According to the Boltzmann equation for a metal (r2SCAN, scaled by Ziman's formula, with PBEsol's spin-orbit correction), HfSb (P213) has a ρph(77 K) from Ziman's formula (r2SCAN, with any SOC correction) of 4.20 μΩ·cm.
According to the Boltzmann equation for a metal (r2SCAN, scaled by Ziman's formula, with PBEsol's spin-orbit correction), Sc4BiS2 (Cmcm) has a ρph(77 K) from Ziman's formula (r2SCAN, with any SOC correction) of 12.07 μΩ·cm.
At the the Boltzmann equation for a metal (r2SCAN, scaled by Ziman's formula, with PBEsol's spin-orbit correction) level, V3WRe (I4mm) (spin-orbit: if heavy) shows a ρph(77 K) from Ziman's formula (r2SCAN, with any SOC correction) of 0.75 μΩ·cm.
At the the Boltzmann equation for a metal (r2SCAN, scaled by Ziman's formula, with PBEsol's spin-orbit correction) level, YPtGa3 (I4mm) shows a ρph(77 K) from Ziman's formula (r2SCAN, with any SOC correction) of 5.93 μΩ·cm.
According to the Boltzmann equation for a metal (r2SCAN, scaled by Ziman's formula, with PBEsol's spin-orbit correction), Sc6SbS5 (C2/m) has a ρph(77 K) from Ziman's formula (r2SCAN, with any SOC correction) of 9.13 μΩ·cm.